First-principles data

At the r2SCAN+rVV10 level, In2Te3 in Imm2 (T = 300 K) shows a median MFP of heat-carrying phonons of 18 nm, a median speed of heat-carrying phonons of 1.3 km/s and a τ_median of heat-conducting phonons of 15 ps. According to r²SCAN, Hf2PdRuSb2 in I-42d (T = 300 K) has a median MFP of heat-carrying phonons of 70 nm, a median speed of heat-carrying phonons of 2.4 km/s and a τ_median of heat-conducting phonons of 23 ps. At the r²SCAN level, ClGdMoO4 in C2/m (T = 300 K) shows a median MFP of heat-carrying phonons of 15 nm, a median speed of heat-carrying phonons of 2.6 km/s and a τ_median of heat-conducting phonons of 4.8 ps. At the r²SCAN level, GeIrO6Sr in P-31c (T = 300 K) shows a median MFP of heat-carrying phonons of 33 nm, a median speed of heat-carrying phonons of 2.7 km/s and a τ_median of heat-conducting phonons of 13 ps. According to r²SCAN, larnite (Ca2O4Si) (T = 300 K) has a median MFP of heat-carrying phonons of 13 nm, a median speed of heat-carrying phonons of 3.7 km/s and a τ_median of heat-conducting phonons of 3.0 ps. At the r2SCAN+rVV10 level, Ga2Se4Te in I4/m (T = 600 K) shows a median MFP of heat-carrying phonons of 26 nm, a median speed of heat-carrying phonons of 1.9 km/s and a τ_median of heat-conducting phonons of 12 ps. At the r²SCAN level, olivine-type ErGeNaO4 (T = 600 K) shows a median MFP of heat-carrying phonons of 17 nm, a median speed of heat-carrying phonons of 2.6 km/s and a τ_median of heat-conducting phonons of 5.8 ps. According to r²SCAN, Y3ONSe2 in C2/m (at 600 K) has a median MFP of heat-carrying phonons of 9.4 nm, a median speed of heat-carrying phonons of 2.4 km/s and a τ_median of heat-conducting phonons of 4.2 ps.